Within r²SCAN, Hf2N2S (P-3m1) is found to have an absolute entropy at 298.15 K of 108.35 J/(mol K). mullite-type Al5BO9 was studied in r²SCAN, where its isochoric molar heat capacity at 50 K equals 12 J/(mol K), its isochoric molar heat capacity at 100 K equals 58 J/(mol K), its isochoric molar heat capacity at 200 K equals 158 J/(mol K), its isochoric molar heat capacity at 298 K equals 226 J/(mol K), its isochoric molar heat capacity at 600 K equals 320 J/(mol K) and its isochoric molar heat capacity at 1000 K equals 352 J/(mol K). Ta4GeC2As (P-6m2) was studied in r²SCAN, where its distance to the convex hull equals 5 meV/atom, its atomisation energy per atom equals 7.33 eV/atom, its Fermi-level density of states equals 0.23 per eV per atom, its unenhanced Sommerfeld coefficient γ equals 4.32 mJ/(mol K²), its density equals 13.12 g/cc and its SOC-corrected formation energy equals -0.599 eV/atom. YAgSi2 (Cmcm) was studied in r²SCAN, where its distance to the convex hull equals 13 meV/atom, its atomisation energy per atom equals 4.57 eV/atom, its Fermi-level density of states equals 0.23 per eV per atom, its unenhanced Sommerfeld coefficient γ equals 2.16 mJ/(mol K²) and its density equals 5.62 g/cc. Within r²SCAN, La6Mg5Y (Cmmm) is found to have a distance to the convex hull of 35 meV/atom, an atomisation energy per atom of 3.09 eV/atom, a Fermi-level density of states of 1.04 per eV per atom, an unenhanced Sommerfeld coefficient γ of 29.4 mJ/(mol K²) and a density of 4.49 g/cc. Within PBEsol+DMFT, Ni8Te(001) (I4/mmm) (5.4 Å slab) is found to have an electronic specific heat coefficient Cel/T of 214.38 mJ/(mol K²). GeLaOPt (P4/nmm) was studied in r²SCAN, where its distance to the convex hull equals 7 meV/atom, its atomisation energy per atom equals 6.12 eV/atom, its Fermi-level density of states equals 0.29 per eV per atom, its unenhanced Sommerfeld coefficient γ equals 2.72 mJ/(mol K²), its density equals 9.28 g/cc and its SOC-corrected formation energy equals -2.026 eV/atom. Within r²SCAN, As3SSc4 (Cmmm) is found to have a lattice vibrational entropy at 50 K of 12.0 J/(mol K), a lattice vibrational entropy at 100 K of 60.0 J/(mol K), a lattice vibrational entropy at 200 K of 158.4 J/(mol K), a lattice vibrational entropy at 298 K of 229.6 J/(mol K), a lattice vibrational entropy at 600 K of 363.2 J/(mol K) and a lattice vibrational entropy at 1000 K of 464.0 J/(mol K). Within r2SCAN, quasi-harmonic to first order, at constant pressure, with the electrons' part, if any, PbGa2O4 (Ama2) is found to have a r2SCAN isobaric heat capacity at 300 K of 136.5 J/(mol K). caesium thiocyanate (CsSCN) (Pnma) was studied in r2SCAN+rVV10, where its isochoric molar heat capacity at 50 K equals 40.4 J/(mol K), its isochoric molar heat capacity at 100 K equals 57.6 J/(mol K), its isochoric molar heat capacity at 200 K equals 71.2 J/(mol K), its isochoric molar heat capacity at 298 K equals 78.4 J/(mol K), its isochoric molar heat capacity at 600 K equals 88.8 J/(mol K) and its isochoric molar heat capacity at 1000 K equals 94.0 J/(mol K). Rb2TcF6 (P-3m1) was studied in r²SCAN, where its isochoric molar heat capacity at 50 K equals 68.4 J/(mol K), its isochoric molar heat capacity at 100 K equals 121.5 J/(mol K), its isochoric molar heat capacity at 200 K equals 171.9 J/(mol K), its isochoric molar heat capacity at 298 K equals 194.4 J/(mol K), its isochoric molar heat capacity at 600 K equals 215.1 J/(mol K) and its isochoric molar heat capacity at 1000 K equals 221.4 J/(mol K). Within r2SCAN+rVV10, 44.4TiO2-38.6GeO2-17Ta2O5 glass (mol%) (remark: a learned potential made the glass) is found to have a vibrational contribution to the entropy at 300 K of 2.31 k_B per atom and a zero-point energy (ZPE) of 75.3 meV/atom. LaTi2Zn (P4/mmm) was studied in PBEsol+DMFT, where its electronic specific heat coefficient Cel/T equals 10.608 mJ/(mol K²). Within PBEsol+DMFT, Hf4Ru3Co (Pmmm) (-0.5% biaxial strain in the (001) plane) is found to have an electronic specific heat coefficient Cel/T of 17.008 mJ/(mol K²). Within r²SCAN, Br3Gd5O10Se2 (C2/m) is found to have a lattice vibrational entropy at 50 K of 70 J/(mol K), a lattice vibrational entropy at 100 K of 194 J/(mol K), a lattice vibrational entropy at 200 K of 400 J/(mol K), a lattice vibrational entropy at 298 K of 554 J/(mol K), a lattice vibrational entropy at 600 K of 868 J/(mol K) and a lattice vibrational entropy at 1000 K of 1114 J/(mol K). Within PBEsol, harmonic, at constant volume, lead niobate (PbNb2O6) (Pbcn) is found to have a harmonic lattice specific heat at 298 K computed with the PBEsol functional of 176.4 J/(mol K).